CoMnCr₂ [#99]
functional: r2SCAN
unscreened Drude plasma frequency ħω_p: 2.04 eV
minimum unscreened plasma energy over polarizations: 1.97 eV
lowest plasmon frequency: 9.45 eV
solar absorptance αs (opaque): 44 %
luminous transmittance T_lum for a 10 nm thin film: 16 %
spectral extent of optical hyperbolicity: 0.00 eV

KNiNpSe3 [P21/m]
functional: r2SCAN+rVV10
Bader partial charge averaged over K sites: 0.82 e
Bader partial charge averaged over Ni sites: 0.43 e
Bader partial charge averaged over Np sites: 1.82 e
Bader partial charge averaged over Se sites: -1.02 e

Ca2Ni3AuGe4 [P-4m2]
functional: r2SCAN
remark: metallic, and in good metals electrons carry most of the heat
bulk-to-shear modulus ratio: 2.63
longitudinal wave speed cL: 4.65 km/s
shear sound velocity: 2.33 km/s
mean acoustic wave velocity: 2.62 km/s
Debye temperature: 303 K
minimum lattice thermal conductivity κ_min: 0.78 W m-1 K-1

TiNiK₂S₄ [#15]
functional: r2SCAN+rVV10
site-averaged Ni spin moment (incl. induced contributions): 2 μB

IrRuCaSi₂ [#119]
functional: r2SCAN
imaginary part of the dielectric constant due to interband transitions at 3 eV: 10
imaginary part of the dielectric constant due to interband transitions at 5 eV: 7.0

SrAu5In [I-4m2]
functional: r2SCAN
N(EF): 0.26 per eV per atom

Ag₂La₂GeSi [#156]
functional: r2SCAN
ωp: 1.32 eV
vF,rms: 3.71 ×10⁵ m/s
figure of merit ρ0λ: 123 ×10⁻¹⁶ Ω m²
lowest plasma frequency ωp: 0.74 eV
maximum plasma frequency: 1.53 eV
figure of merit ρλ along the optimal transport axis: 95.9 ×10⁻¹⁶ Ω m²

Cu₄Y₃Ge₂Si₂ [#71]
functional: r2SCAN
real part ε1 of the complex permittivity for 633 nm light: 7.2
imaginary part of the dielectric constant at a wavelength of 633 nm: 19

BiMgBa₂Sb [#36], temperature: 600 K
functional: r2SCAN+rVV10
50% thermal conductivity accumulation frequency at 100 nm grain size: 33 cm⁻¹
90% thermal conductivity accumulation frequency at 100 nm grain size: 74 cm⁻¹

Co₃Ti₂Si [#194]
functional: r2SCAN
real part ε1 of the complex permittivity for 633 nm light: 3.4
imaginary part of the dielectric constant at a wavelength of 633 nm: 24

Bi₄CoFe₃O₂₄As₄ [#2]
functional: r2SCAN+U
nearest-neighbour As–O distance: 1.66 Å
nearest-neighbour Co–O distance: 1.74 Å
nearest-neighbour Fe–O distance: 1.96 Å
nearest-neighbour Bi–O distance: 2.15 Å

anti-Th3P4-type Gd₄Sb₃
functional: r2SCAN+rVV10
electronic density of states N(EF) with SO coupling: 0.15 per eV per atom

SnZrPo [#129]
functional: r2SCAN+rVV10
Bader partial charge averaged over Zr sites: 1.44 e
Bader partial charge averaged over Sn sites: -0.56 e
Bader partial charge averaged over Po sites: -0.88 e

SrLa2O4 [Fd-3m], Y on Sr's site, in the growth that favours it most
functional: r2SCAN with HSE06 band edges
remark: further charges may be stable
ΔHf (EF = E_VBM + Eg/2): -0.95 eV

Sn₄AuRb₃ [#59]
functional: r2SCAN
number of 4p electrons per rubidium atom in filled states: 6.0
occupied Rb 4p band center relative to the valence band maximum: -12.16 eV
number of 5d electrons per gold atom in filled states: 9.7
occupied Au 5d band center relative to the valence band maximum: -3.94 eV
number of 5s electrons per tin atom in filled states: 1.6
occupied Sn 5s band center relative to the valence band maximum: -6.20 eV

2H-NbLiS₂
functional: HSE06+SOC
intrinsic Saa(600 K): 86 μV/K
intrinsic Saa(900 K): 68 μV/K

RuZrBa₂O₆ [#225]
functional: r2SCAN
fractional change in magnetic moment per fractional change in volume: 0.13
inverse volume compressibility: 175 GPa

Sc₇NiCl₁₂ [#148]
functional: r2SCAN
band gap pressure coefficient: -12.1 meV/GPa
calculated V(dE_g/dV): 0.38 eV
calculated slope of the minimum direct gap vs. ln(V/V0): -0.75 eV
fractional change in magnetic moment per fractional change in volume: 0.01
inverse volume compressibility: 31.4 GPa

AuSc3N2 [P63/mmc]
functional: r2SCAN
product of resistivity and electron mean free path along the least favourable axis: 28.4 ×10⁻¹⁶ Ω m²
spin polarization of the current: -8 %

Sm2(CN2)3 [C2/m], at 300 K
functional: r2SCAN
median mean free path of heat carriers: 39 nm
median group velocity vg of the heat carriers: 2.8 km/s
median heat-carrier lifetime: 12 ps

Pb2(SO4)F2 [C2/c], (001) surface, ending in Pb over O
functional: r2SCAN
calculated surface bandgap Eg: 4.25 eV

Nb₂Ti [#69], (010) slab
functional: r2SCAN+rVV10
electron work function: 4.52 eV

ZrNi2Zn [Fm-3m]
functional: r2SCAN
single-crystal elastic constant C11: 200 GPa
single-crystal elastic constant C12: 141 GPa
single-crystal elastic constant C44: 57.7 GPa

CsCaCrCl6 [P312]
functional: r2SCAN+U+rVV10
hole effective mass mh* in the (001) plane: 13 mₑ
m*h,∥c: 19 mₑ